Q: What does r2SCAN give for La2Pd2Al (P4/mbm)?
A: The electronic density of states at the Fermi level N(EF) is 0.63 per eV per atom.

Task: estimate the r2SCAN result for Rb2LaNb2O7 (Cmcm).
Answer: unscreened Drude plasma energy 2.38 eV, smallest principal Drude plasma energy ħω_p 0.03 eV, lowest bulk plasmon energy 1.49 eV, interband threshold energy Eib 0.69 eV, photon-energy span of the clear window above the plasmon 3.03 eV and fraction of incident sunlight absorbed by an opaque specimen 78 %

Q: What does r2SCAN with HSE06 band edges give for interstitial H in Ba4La3F17 (P1) (in the growth that favours it most) (remark: further charges may be stable)?
A: The ΔHf (EF = E_VBM + Eg/2) is 1.49 eV.

Q: What does DD-r2SCANH give for O8PSc2Ta (Cmmm) (at 6 GPa)?
A: The theoretical band-gap energy is 3.63 eV.

Task: estimate the r2SCAN+rVV10 result for the (10-11) surface of Sn4As3 (R-3m) (ending in As over Sn, Sn, As and Sn).
Answer: displacement of surface arsenic atoms away from the middle of the slab -0.05 Å

Task: estimate the r2SCAN result for Sr2OBr2 (Ibam).
Answer: formation energy from the elements -2.76 eV per atom

Q: What does r2SCAN give for double perovskite La2NaO6Ru?
A: The modulus of rigidity (G) is 55 GPa and the Young's modulus (Y) is 143 GPa.

Q: What does r2SCAN give for GeMg2Sr (Cmcm)?
A: The D_calc is 3.41 g cm⁻³, the energy above the lowest-energy combination of other phases is 81 meV per atom, the E_coh is 2.67 eV per atom and the density of states at the Fermi level is 0.16 per eV per atom.

Task: estimate the r2SCAN+rVV10 result for NbSn3S3Se5 (Pm) (remark: doubtful: the average over energy may be far from the value at the Fermi level itself, and can even change the other way).
Answer: DOS near EF (about ±0.4 eV) 0.190 states/eV per atom

Q: What does r2SCAN give for ScNi2Ge (Cmcm)?
A: The Ni quadrupolar coupling magnitude is 8.62 MHz, the frequency of the uppermost Ni NQR line is 4.97 MHz, the principal component of the electric field gradient at the germanium site is 2.82 ×10²¹ V/m², the Ge quadrupolar asymmetry parameter ηQ is 0.55, the Ge quadrupolar coupling magnitude is 13.4 MHz and the frequency of the uppermost Ge NQR line is 2.17 MHz.

Task: estimate the r2SCAN result for Ir9VW2 (P4/mmm).
Answer: 3d-projected local density of states at the Fermi level per eV per vanadium atom 1.57, 5d-projected local density of states at the Fermi level per eV per tungsten atom 0.63 and 5d-projected local density of states at the Fermi level per eV per iridium atom 0.37

Q: What does r2SCAN+U give for CoGeO6Ru (P-31c)?
A: The 3d-projected local density of states at the Fermi level per eV per cobalt atom is 0.48, the 4s-projected local density of states at the Fermi level per eV per germanium atom is 0.008, the 4p-projected local density of states at the Fermi level per eV per germanium atom is 0.017, the 4d-projected local density of states at the Fermi level per eV per ruthenium atom is 0.81 and the 2p-projected local density of states at the Fermi level per eV per oxygen atom is 0.30.

Q: What does r2SCAN+rVV10 give for an InGaSb2(001) [zincblende (100)]/BiOBr(001) stack?
A: The work per unit area to separate the interface into two free surfaces is 0.19 J/m^2 and the d_min (film–substrate) is 3.60 Å.

Task: estimate the r2SCAN+U result for La2CoMnO6 (C2/m).
Answer: formation energy from the elements -2.84 eV per atom

Q: What does r2SCAN give for Ru2CoAl4 (R-3m)?
A: The elastic stiffness coefficient c33 is 285.2 GPa, the elastic stiffness coefficient c44 is 53.92 GPa, the Poisson's ratio (Voigt–Reuss–Hill average) is 0.321, the longitudinal wave velocity of the polycrystalline aggregate is 6.475 km s⁻¹, the vt (polycrystal) is 3.328 km s⁻¹ and the Debye temperature from elastic wave velocities is 459.1 K.

Task: estimate the r2SCAN result for Cu4PdSbZn (P4/nmm).
Answer: D_calc 9.22 g cm⁻³, energy above the lowest-energy combination of other phases 70 meV per atom, E_coh 3.49 eV per atom and density of states at the Fermi level 0.33 per eV per atom

Task: estimate the GFN1-xTB (tight binding) result for ordered Ga0.25Al0.75P0.75As0.25 (P3m1).
Answer: incompressibility 69 GPa

Task: estimate the r2SCAN+rVV10 result for Ba2Bi2Sr (Ibam).
Answer: formation energy from the elements -1.09 eV per atom

Task: estimate the optB88-vdW result for the (100) surface plane of Ga2Rh2Sr (P4/nmm) (4.3 Å film) (remark: doubtful: it includes the strain energy of another functional's geometry).
Answer: γ_surf 1.15 J/m^2

Task: estimate the PBEsol result for ordered Cs0.5Rb0.5MgSb (P4mm).
Answer: elastic stiffness coefficient c13 11.94 GPa, elastic stiffness coefficient c33 26.60 GPa, elastic stiffness coefficient c44 8.24 GPa, Poisson's ratio (Voigt–Reuss–Hill average) 0.242, longitudinal wave velocity of the polycrystalline aggregate 3.003 km s⁻¹ and vt (polycrystal) 1.752 km s⁻¹

Task: estimate the r2SCAN result for Gd3N6V2 (I4/mmm).
Answer: formation energy from the elements -1.53 eV per atom

Task: estimate the G0W0+BSE result for Hf3O8Sr2 (C2/m) (at 3 GPa).
Answer: binding energy of the first direct exciton 0.925 eV, energy of the first bright exciton 6.063 eV and n at 589 nm including e–h interaction 1.935

Q: What does r2SCAN give for ordered Hf0.5Ti0.5Mn (P4/mmm)?
A: The cell volume per atom is 16.4 Å³ per atom.

Task: estimate the r2SCAN result for OsPS (P21/c) (at 600 K).
Answer: median mean free path of heat-carrying phonons 77 nm, median phonon group velocity (heat-carrying modes) 3.6 km s⁻¹ and median lifetime of heat-carrying phonons 20 ps

Task: estimate the HSE06 result for a C_P center in CdPSb (C2).
Answer: (0/-) defect level above the top of the valence band 0.00 eV and (0/-) defect level below the bottom of the conduction band 0.71 eV

Q: What does r2SCAN+rVV10 give for AgCmSe2 (P-421m)?
A: The electron effective mass mn* (density of states) is 0.31 m₀, the effective density of states in the conduction band at 300 K is 4.3e+18 cm⁻³, the CB1–CB2 separation within the CBM spin channel is 0.38 eV, the mh is 0.67 m₀, the density of states effective mass of holes is 0.65 m₀ and the 300 K effective density of valence-band states NV is 1.3e+19 cm⁻³.

Task: estimate the r2SCAN result for Mg5Pd3 (I4/mcm).
Answer: formation energy from the elements -0.53 eV per atom

Q: What does r2SCAN give for CuNi9Sn2 (P4/mmm)?
A: The electronic density of states at the Fermi level N(EF) is 0.84 per eV per atom.

Task: estimate the r2SCAN result for Au4MgSc2Sn (R-3m).
Answer: Sc 3d electron count per atom (filled states) 2.0, band center ε_3d − EF of occupied Sc states -2.56 eV, Au 5d electron count per atom (filled states) 9.7, band center ε_5d − EF of occupied Au states -5.13 eV, Sn 5s electron count per atom (filled states) 1.6 and band center ε_5s − EF of occupied Sn states -7.77 eV

Q: What does r2SCANh+SOC give for InAl4Sb2As3 (I-4m2)?
A: The theoretical band-gap energy is 1.39 eV.

Q: What does r2SCAN give for Au2BaLa (Pmn21)?
A: The interband part of Im ε(ω) at a photon energy of 3 eV is 7.2 and the interband part of Im ε(ω) at a photon energy of 5 eV is 6.2.

Q: What does r2SCAN give for KAl(CO3)(OH)2 (potassium aluminum carbonate hydroxide) (Cmcm)?
A: The ν of the strongest IR band is 1521 cm-1, the intensity of the strongest IR band is 1545 km/mol, the summed IR intensity ΣI_IR is 7641 km/mol and the highest polar longitudinal optical phonon frequency is 3606 cm-1.